[r2SCAN+rVV10] rhombohedral Hg4 Te5 Zn1 (space group No. 160): ratio of absorption cross-section to particle volume for a small sphere suspended in water at wavelengths of 400 to 700 nm = 12 μm²/μm³, ratio of absorption cross-section to particle volume for a small sphere suspended in water at wavelengths of 700 to 1350 nm = 2.1 μm²/μm³
[r2SCAN with HSE06 band edges] orthorhombic O6 Ta2 Zn1 (space group No. 60), point defect N(O), on the 8d position, fractional coordinates 0.24, 0.21, 0.07: zero-phonon transition energy for electron capture by the q = 0 defect = 3.07 eV, Franck-Condon shift dFC for capture of an electron by a center of charge 0 = 1.33 eV, mean energy of the phonons coupled to electron capture by a center of charge 0 = 57 meV, HR factor S, lower limit (e⁻ capture, charge state 0) = 23.1, classical nonradiative multiphonon (NMP) barrier for electron capture in charge state 0 = 0.57 eV, luminescence band maximum for radiative capture of an electron by the defect with charge 0 = 1.74 eV
[r2SCAN] tetragonal B4 Os4 U1 (space group No. 142), 189Os Mössbauer spectrum: Os isomer shift relative to a ¹⁸⁹Ir source = 0.19 mm/s
[HSE12s] MnCo2Al (space group Fm-3m) (remark: doubtful): lowest optical phonon frequency at Γ (imaginary shown as negative) = 176.1 cm⁻¹
[r2SCAN+D3(BJ)-ATM] rhombohedral Hf1 O3 Zn1 (space group No. 161): me* = 0.41 m_e
[SevenNet-0 (machine-learned potential)] tetragonal Co1 Ni2 (space group No. 139), ε_biax = +0.5% in the (001) plane: V/N = 10.9 Å3/atom
[r2SCAN] triclinic Cd1 Cs1 F6 Rb2 (space group No. 2): Curie transition temperature = 60 K, magnetic transition temperature (MFA) = 387 K, Weiss temperature = 376 K, magnon band width = 2020 meV
[r2SCAN] monoclinic Ta6 Ti1 W2 (space group No. 12): real part of the dielectric constant at a wavelength of 633 nm = -2.2, ε″(633 nm) = 15
[r2SCAN] hexagonal Al3 Mg4 (space group No. 191) (remark: metallic, and in good metals electrons carry most of the heat): bulk-to-shear modulus ratio = 2.28, longitudinal elastic wave velocity (vl) = 6.40 km/s, transverse sound velocity = 3.36 km/s, mean sound velocity vm = 3.76 km/s, θD = 413 K, minimum phonon thermal conductivity = 0.99 W/m·K
[r2SCAN] orthorhombic Fe4 Mn1 (space group No. 69), (117) facet: work function = 4.33 eV
[r2SCAN+U] ZnNiSiO4 (space group Cmcm): K0 = 173 GPa
[r2SCAN+U] monoclinic Mn1 Ni1 O7 V2 (space group No. 5): band-gap shift per unit pressure = -48.0 meV/GPa, calculated band gap volume deformation potential = 5.39 eV, calculated direct-gap volume deformation potential aV = 5.49 eV, volume dependence of the magnetic moment, ∂ln m/∂ln V = 0.05, hydrostatic bulk modulus = 112 GPa
[SevenNet-l3i5 (machine-learned potential)] Li3NpSe4 (space group Fmmm): V/N = 21.2 Å3/atom
[HSE06] orthorhombic Cl4 Cu2 Rb1 Tl1 (space group No. 23): calculated bandgap energy = 4.01 eV
[r2SCAN with spin–orbit coupling] tetragonal Ag2 Be1 Sn1 Te4 (space group No. 121), holes (remark: The undoped crystal's own electrons and holes change the coefficient by 10 μV/K or more up to 10²⁰ per cm³ at 300 K, up to 10²⁰ at 600 K and up to 10²¹ at 900 K, and the second set's often at heavier doping and lower temperature too. Those values, of which some even have their sign reversed, hang on the overlap, and on giving electrons and holes the same relaxation time. r2SCAN can close a real gap): Seebeck coefficient S at room temperature and doping concentration 1e+18 cm⁻³ = -2 uV/K, Seebeck coefficient S at room temperature and doping concentration 1e+19 cm⁻³ = 2 uV/K, Seebeck coefficient S at room temperature and doping concentration 1e+20 cm⁻³ = 31 uV/K, Seebeck coefficient S at room temperature and doping concentration 1e+21 cm⁻³ = 46 uV/K
[r2SCAN] triclinic O8 P2 Sn1 Sr1 Zn1 (space group No. 2): density of states effective mass for electrons = 5.6 m_e, conduction-band effective DOS at room temperature = 3.3e+20 cm^-3, energy separation between the two lowest conduction bands = 0.40 eV, mh* = 3.7 m_e, valence-band density-of-states effective mass = 7.2 m_e, effective DOS Nv (T = 300 K) = 4.8e+20 cm^-3